Calculated properties

AgGaSeS (space group P21/c) by DFT (PBE) → volume of the unit cell (16 atoms) 389.6 Å³